DFT-r2SCAN gives CsLiWO₄ (F4̄3m, #216) a unit-cell volume (Z = 4) of 601.4 Å³.

DFT-r2SCAN gives melilite-type Sr₂CuSi₂O₇ a unit-cell volume (24 atoms) of 333.3 Å³ and a volume per atom of 13.89 Å³.

PBE+D3(BJ) predicts that TaWP₂Cl₂ (P6̄m2, #187) has a unit-cell volume of 103.9 Å³, a number of atoms in the cell of 6 and a volume per atom of 17.32 Å³.

BEEF-vdW gives LuTaO4 (P2/c) a unit-cell volume (Z = 2) of 154.4 Å³.

EAM (force field) predicts that PdPtAu₂ (P6̄m2, #187) has a unit-cell volume (4 atoms) of 63.94 Å³.

DFT-r2SCAN predicts that ScMgRh (I4mm, #107) has a unit-cell volume (Z = 2) of 110.6 Å³.

PET-OMat-S (machine-learned potential) gives ScGe₂SbS₅ (Cm, #8) a unit-cell volume of 424.0 Å³, a number of formula units Z of 2 and a volume per atom of 23.56 Å³.

DFT (LDA) predicts that MgCePd₂P₂ (P3̄m1, #164) has a unit-cell volume of 98.85 Å³ and a number of atoms in the cell of 6.

DFT-r2SCAN gives InZr4N3 (P63/mmc) a unit-cell volume (Z = 2) of 235.4 Å³.

DFT-PBEsol predicts that Al₂O₃ (Pbcn, #60) has a unit-cell volume of 167.5 Å³ and a number of formula units Z of 4.

DFT-PBEsol gives Ta2P (I4/mcm) a unit-cell volume (12 atoms) of 182.7 Å³.

DFT-r2SCAN predicts that KErBr₄ (P2/c, #13) has a unit-cell volume (Z = 2) of 444.6 Å³ and a volume per atom of 37.05 Å³.